| compound | space group | method | result |
|---|---|---|---|
| C10H12N8S2Zn | C2/c | r²SCAN+rVV10 | elastic constant (C46) 0.8 GPa |
| intermetallic CoNi₈Rh₄ | #12 | r2SCAN | elastic constant (C11) 366 GPa; elastic constant (C12) 176 GPa; elastic constant (C13) 132 GPa; elastic constant (C22) 292 GPa; elastic constant (C23) 191 GPa; elastic constant (C33) 356 GPa |
| sodium ruthenium oxide (Na₂RuO₃) | #15 | r2SCAN | elastic constant (C11) 224 GPa; elastic constant (C12) 72.5 GPa; elastic constant (C13) 55.3 GPa; elastic constant (C22) 235 GPa; elastic constant (C23) 49.8 GPa; elastic constant (C33) 166 GPa |
| Al₂MgO₆Te | #15 | r2SCAN | elastic constant (C11) 188 GPa; elastic constant (C12) 93.5 GPa; elastic constant (C13) 65.5 GPa; elastic constant (C22) 154 GPa; elastic constant (C23) 55.2 GPa; elastic constant (C33) 242 GPa |
| cesium bromide (CsBr₃) | #62 | r²SCAN+rVV10 | elastic constant (C11) 17.6 GPa; elastic constant (C12) 5.6 GPa; elastic constant (C13) 15.7 GPa; elastic constant (C22) 21.3 GPa; elastic constant (C23) 4.7 GPa; elastic constant (C33) 20.8 GPa |
| C₁₄H₁₂CuN₂O₈S₂ | #2 | r²SCAN+rVV10 | elastic constant (C11) 25.3 GPa; elastic constant (C12) 16.5 GPa; elastic constant (C13) 14.3 GPa; elastic constant (C22) 48.6 GPa; elastic constant (C23) 12.8 GPa; elastic constant (C33) 22.1 GPa |
| C16H12O2 | P21 | r²SCAN+rVV10 | elastic constant (C11) 30.7 GPa; elastic constant (C12) 7.9 GPa; elastic constant (C13) 6.5 GPa; elastic constant (C22) 15.0 GPa; elastic constant (C23) 11.7 GPa; elastic constant (C33) 19.2 GPa |
| Ni3TeSe | P21/m | r2SCAN | elastic constant (C46) -0.9 GPa |